DFT results

compound	space group	case	method	remark	result
orthorhombic ordered MgGe0.5Si0.5	Amm2, no. 38	-	r2SCAN meta-GGA	doubtful	mean Fermi speed 7.430 10⁵ m/s
tetragonal CaSn2Sb	P4/mmm, no. 123	biaxial ε∥ = -1.5%, (001) plane	r2SCAN meta-GGA	doubtful	mean Fermi speed 7.717 10⁵ m/s; energy relative to the unstrained structure 3.829 meV per atom
tetragonal Sc2ZrPd	P4/mmm, no. 123	biaxial ε∥ = +0.5%, (001) plane	DFT-LDA	-	mean Fermi speed 2.942 10⁵ m/s
cubic Nb2CrCu	Fm-3m, no. 225	-	N12-SX	doubtful	mean Fermi speed 4.197 10⁵ m/s
tetragonal AuInPd2	P4/mmm, no. 123	-	r2SCAN meta-GGA	doubtful	mean Fermi speed 8.477 10⁵ m/s